r2SCAN gives FrAlH4 (I41/amd) a unit-cell volume (Z = 4) of 481.7 Å³.
PBEsol predicts that SrTiPt₂Al (I-4m2) has a unit-cell volume (Z = 2) of 197.9 Å³.
r2SCAN gives SnP₄O₁₂ (C2/c) a unit-cell volume (68 atoms) of 872.4 Å³ and a volume per atom of 12.83 Å³.
HISS predicts that Sn₃Ge₄C (P3m1) has a unit-cell volume of 187.2 Å³ and a number of atoms in the cell of 8.
PBEsol predicts that TaSbO5 (I4mm) has a unit-cell volume (14 atoms) of 259.6 Å³ and a volume per atom of 18.54 Å³.
GFN1-xTB (tight binding) predicts that GeSi₄ (C2) has a unit-cell volume of 448.9 Å³ and a number of formula units Z of 4.
HSEsol gives HgCd₁₆Zn₇Se₁₆S₈ (Pm) a unit-cell volume (Z = 1) of 1200 Å³.
SevenNet-0 (machine-learned potential) gives SbSO (I4/mmm) a unit-cell volume of 211.8 Å³, a number of atoms in the cell of 12 and a volume per atom of 17.65 Å³.
HISS gives KAg₂SbSe₄ (I-42m) a unit-cell volume (Z = 2) of 469.6 Å³ and a volume per atom of 29.35 Å³.
r2SCAN+rVV10 predicts that Ac₂Te₂S (Cmc2₁) has a unit-cell volume of 727.4 Å³ and a number of atoms in the cell of 20.
PET-MAD-S 1.6 (machine-learned potential) predicts that CoNi3Ge2Si2 (Pm) has a unit-cell volume (8 atoms) of 99.73 Å³.
PBEsol gives Ti₆HfAl (P-6m2) a unit-cell volume of 137.4 Å³ and a number of formula units Z of 1.
PBEsol gives CoCuAl (P3m1) a unit-cell volume of 73.57 Å³ and a number of atoms in the cell of 6.
r2SCAN gives LiBa₂InTe₃ (Cmce) a unit-cell volume of 2081 Å³ and a number of formula units Z of 8.
r2SCAN predicts that ZnNiPd6 (P4/mmm) has a unit-cell volume of 114.6 Å³ and a number of atoms in the cell of 8.
MACE-MPA-0 (machine-learned potential) gives In₂AlNSb₂ (I-4m2) a unit-cell volume of 313.7 Å³ and a number of atoms in the cell of 12.
r2SCAN predicts that MnFeGa (I4mm) has a unit-cell volume of 79.92 Å³ and a number of formula units Z of 2.
PW91 predicts that CdZnTe₂ (R3m) has a unit-cell volume (hexagonal axes) of 397.9 Å³ and a number of formula units Z of 3.
r2SCAN gives RbY(TeO₃)₂ (Pnma) a unit-cell volume (40 atoms) of 727.2 Å³.
rigid-ion Morse (force field) predicts that ZrSi₂O₆ (C222) has a unit-cell volume of 319.3 Å³ and a number of atoms in the cell of 18.
r2SCAN gives LaCu₂Sn (Pmmn) a unit-cell volume of 168.1 Å³ and a number of formula units Z of 2.
r2SCAN+SOC gives MgPdAuZn (F-43m) a unit-cell volume (Z = 4) of 247.2 Å³ and a volume per atom of 15.45 Å³.
r2SCAN predicts that CsHgF₂ (P2₁/c) has a unit-cell volume of 394.1 Å³ and a number of atoms in the cell of 16.
PW91 predicts that CsK₂ (P6₃/mmc) has a unit-cell volume (12 atoms) of 865.5 Å³.
r2SCAN gives Zr2MnAl3 (P63/mmc) a unit-cell volume of 210.1 Å³ and a number of formula units Z of 2.
PBE gives MoCu₂Al (F-43m) a unit-cell volume of 222.0 Å³, a number of formula units Z of 4 and a volume per atom of 13.87 Å³.
MACE-MPA-0 (machine-learned potential) predicts that Zr₇W₆O₃₀ (P3) has a unit-cell volume (Z = 1) of 627.9 Å³.
PET-OMat-S (machine-learned potential) gives ZrWGe₂ (P-6m2) a unit-cell volume (4 atoms) of 75.25 Å³.
PBE0 predicts that Ca2ZrTiSi2O10 (P-1) has a unit-cell volume of 193.9 Å³ and a number of atoms in the cell of 16.
PET-OMAD-S (machine-learned potential) predicts that SnHg₄SeTe₄ (R3m) has a unit-cell volume (hexagonal axes, 30 atoms) of 802.2 Å³ and a volume per atom of 26.74 Å³.
r2SCAN gives CaAl2Ge2 (P-3m1) a unit-cell volume of 107.4 Å³ and a number of atoms in the cell of 5.
r2SCAN gives KMgNiF7 (C2/m) a unit-cell volume of 520.8 Å³, a number of atoms in the cell of 40 and a volume per atom of 13.02 Å³.